First-principles data

| Formula | Method | Ideal work of separation [J/m^2] | Shortest nearest-neighbour distance across the interface [angstrom] | V_CPD [eV] |
|---|---|---|---|---|
| hexagonal Ti2AlC (0001)/orthorhombic Ga (100) junction | r²SCAN+rVV10 | 3.58 | 2.63 | 0.27 |